Computed values

With PET-OMAD-S (machine-learned potential), we obtain for Al6P5As in C222 a unit-cell volume (Z = 2) of 500.1 Å³ and a volume per atom of 20.84 Å³.
Calculations on CsBaBi2Ta3O12 in R-3m with DFT (r2SCAN) yield a unit cell volume (hexagonal axes) of 1039 Å³ and a number of formula units Z of 3.